## tetragonal TaAlPtO6 in P4_2nm, no. 102
r2SCAN with spin–orbit coupling results
undoped Seebeck coefficient (900 K): -679 μV/K

## tetragonal La4Ba2Sb3N2 in I4/mmm, no. 139
r2SCAN+rVV10 results
remark: metallic, and in good metals electrons carry most of the heat
bulk over shear modulus: 1.95
longitudinal sound speed: 3.93 km/s
transverse sound speed: 2.17 km/s
mean sound speed: 2.42 km/s
Debye temperature: 229 K
minimum lattice thermal conductivity: 0.47 W/(m K)

## orthorhombic ZnHg2S3 in Cmc2_1, no. 36, native S interstitial, Δμ at the growth limit of lowest defect ΔH_f
r2SCAN with HSE06 band edges results
formation energy with Fermi level at valence band top (charge +2): 0.43 eV
formation energy with Fermi level at valence band top (charge +1): 0.93 eV
formation energy with Fermi level at valence band top (charge 0): 1.44 eV

## rhombohedral Ti7B10N2 in R-3m, no. 166
DFT-r2SCAN results
formation energy: -1.2 eV per atom

## orthorhombic Bi4O4Se3 in Amm2, no. 38, n-type conduction
HSE06 with spin–orbit coupling results
highest power factor over relaxation time (with a coefficient of at least 100 microvolt per K, 300 K): 3.9 ×10¹⁰ W/(m K² s)

## cubic InI (indium(I) iodide) in Fm-3m, no. 225
r2SCAN with the gap of HSE06, with independent particles results
film's extinction coefficient k at 365 nm: 1.21
film's refractive index n at 365 nm: 3.55

## ErFe2Ge2 in I4/mmm, (101) surface, ending in half a plane of Er over Fe
DFT-r2SCAN results
work function: 3.5 eV

## orthorhombic AgCo2Zr2 in Immm, no. 71
DFT-r2SCAN results
density: 8.189 g/cm³
mean distance to the nearest neighbour: 2.450 Å
lattice constant a: 4.260 Å
lattice constant b: 5.278 Å
lattice constant c: 7.362 Å
mean distance from the Ag site to its 4 nearest neighbours: 2.634 Å

## monoclinic MoO2I2 in C2/c, no. 15, external pressure of 4 GPa
PBEsol+DMFT results
largest lasting moment of a d shell in the paramagnet: 0.035 μB
largest instantaneous moment of a d shell: 1.637 μB
mass enhancement of the quasiparticles: 1.030

## rhombohedral BiSmBa2O6 in R-3, no. 148
DFT-r2SCAN results
hole mass (in the ab plane): 3.3 m_e
hole mass (along c): 3.2 m_e

## LiSiBO4 in I-4
DFT-r2SCAN results
rms displacement along one axis at 0 K (Li): 0.086 Å
rms displacement along one axis at 0 K (Si): 0.039 Å
rms displacement along one axis at 0 K (B): 0.050 Å
rms displacement along one axis at 0 K (O): 0.052 Å

## orthorhombic PdBaP2O7 in Pnma, no. 62
DFT-r2SCAN results
shear modulus: 22.3 GPa
Young's modulus: 54.7 GPa
Poisson ratio: 0.23
density: 4.32 g/cm³
hydrostatic bulk modulus: 30.6 GPa
universal anisotropy index: 0.91

## monoclinic Zn6CuPd in C2/m, no. 12
DFT-r2SCAN results
field gradient Vzz (Pd): -2.47 ×10²¹ V/m²
field gradient's asymmetry (Pd): 0.46
quadrupole coupling size (Pd): 39.4 MHz
highest NQR line (Pd): 11.4 MHz
field gradient Vzz (Cu): 1.48 ×10²¹ V/m²
field gradient's asymmetry (Cu): 0.73

## monoclinic Zr7As4 in C2/m, no. 12
DFT-PBEsol results
phonon-limited resistivity at 300 K: 120 μΩ cm

## Li7AsN4 in P42/nmc
DFT-r2SCAN results
distance to the next valence band: 0.30 eV

## monoclinic CuRh2Ir2 in Cm, no. 8, external pressure of 20 GPa
DFT-PBEsol results
lowest optical phonon at the zone centre (negative if imaginary): 161.9 cm⁻¹